Calculated properties

With BEEF-vdW, we obtain for BaCa4Te5 (barium calcium telluride) (R-3m, #166) (compare: mixture) an E_f (BEEF-vdW) of -1.704 eV atom⁻¹, a BEEF-vdW ensemble spread in E_form of 0.137 eV atom⁻¹, a spread in the energy relative to the mixture of competing phases of 3 meV/atom and a proportion of ensemble members predicting it to be more stable than the competing-phase mixture of 0.00 %.